{"compound": "hexagonal scandium oxysulphide", "space_group": "P63/mmc, #194", "method": "a model fitted to full electron-phonon transport (PBEsol, on bands fitted to HSE06's, with spin-orbit coupling)", "p-type PF_max (averaged over directions, model fitted to full electron-phonon matrix elements) [μW/(cm K²)]": 5.9}